F4 Sn1(001) (#139), terminated by a half layer of F over SnF2, from the bulk band edges / r2SCAN+rVV10 / VBM depth below vacuum 11.35 eV
epsilon-Cu3Sn (#59) / r²SCAN / total DOS at the Fermi energy calculated with SOC 0.26 per eV per atom
Ge3 La2 Ni4 Rh1 (#115) / r²SCAN / Rh 4d orbital occupancy per atom 8.4 / centroid of the occupied Rh 4d PDOS (EF = 0) -2.44 eV / Ge 4s orbital occupancy per atom 1.4 / centroid of the occupied Ge 4s PDOS (EF = 0) -9.04 eV / Ge 4p orbital occupancy per atom 3.1 / centroid of the occupied Ge 4p PDOS (EF = 0) -3.27 eV
Li3Nb2S11 (C2/c) / PET-OMAD-S (machine-learned potential) / lowest zone-center optical phonon frequency (negative if imaginary) 21.94 cm-1
Co1 Ir2 Sc3 Sn3 (#189) / r²SCAN (remark: metallic, and in good metals electrons carry most of the heat) / B/G ratio 1.87 / longitudinal wave velocity 4.97 km/s / shear sound velocity 2.77 km/s / average elastic wave velocity vm 3.09 km/s / Debye temperature θD 351 K / amorphous limit of the lattice thermal conductivity 0.85 W/m-K
O2 Pu2 S1 (#164) / r²SCAN / magnitude of the S quadrupole coupling constant 3.67 MHz / highest ν_NQR(S) 1.84 MHz
O9 Sr4 Ta2 (#176), holes / r2SCAN + SOC (remark: The holes are so heavy that they may hop rather than move in bands, which the calculation assumes) / Seebeck coefficient (1e+18 cm⁻³ doping, 300 K) 759 uV/K / Seebeck coefficient (1e+19 cm⁻³ doping, 300 K) 561 uV/K / Seebeck coefficient (1e+20 cm⁻³ doping, 300 K) 362 uV/K / Seebeck coefficient (1e+21 cm⁻³ doping, 300 K) 164 uV/K
Hf1 Mo1 Ni6(012) (#25), without spin polarization / r²SCAN / surface energy per unit area 2.51 J/m²
H4 O6 P2 Sr1 (#2) / r2SCAN+rVV10 / elastic constant C24 9.4 GPa / elastic constant C25 -2.6 GPa / elastic constant C26 -4.9 GPa / elastic constant C34 12.5 GPa / elastic constant C35 0.0 GPa / elastic constant C36 1.2 GPa
La2RuSn4 (Amm2) / r²SCAN / Sn 5s orbital occupancy per atom 1.4 / centroid of the occupied Sn 5s PDOS (EF = 0) -7.35 eV / Sn 5p orbital occupancy per atom 2.6 / centroid of the occupied Sn 5p PDOS (EF = 0) -2.39 eV
Cd1 Cu2 Sb2 Sr1 (#164) / r²SCAN / mass density 6.915 g cm⁻³ / average nearest-neighbour interatomic distance 2.795 Å / cell parameter a 4.453 Å / lattice constant c 7.979 Å / mean Cd-site bond distance (CN = 12) 3.027 Å
Bi2 Ca3 Ge3 O12 (#230) / r²SCAN / r2SCAN electronic dielectric constant 4.10
As2 Pd8 Sn1 (#2) / r²SCAN / shear modulus 40.1 GPa / Young's modulus E 111 GPa / ν 0.38 / mass density 10.7 g cm⁻³ / bulk modulus (K) 156 GPa / universal elastic anisotropy (AU) 0.51
Ti4ON4 (I4/m), spin-orbit: if heavy / r²SCAN / phonon-limited resistivity at room temperature along the most conductive direction (r2SCAN, with any spin-orbit correction) 16.05 μΩ-cm / ρ_max/ρ_min over directions (r2SCAN, SOC-corrected where applicable) 3.15 / phonon contribution to the resistivity at 77 K from Ziman's formula with the r2SCAN functional and any spin-orbit coupling (SOC) correction 1.76 μΩ-cm / r2SCAN phonon-limited temperature coefficient of resistivity α at room temperature with any correction for spin-orbit coupling 0.473 % per K / Drude relaxation time at room temperature (r2SCAN, with any spin-orbit correction) 8.5 fs / plasma frequency (r2SCAN, with any SOC correction) 4.42 eV
Mn1 O1 Sb1 (#129) / r2SCAN+rVV10 / O 2p orbital occupancy per atom 5.2 / centroid of the occupied O 2p PDOS (EF = 0) -5.45 eV
Al5 Au1 La1 (#123) / r²SCAN / colour parameter L* 80 / a* value 0.00 / b* -3 / chroma C* 3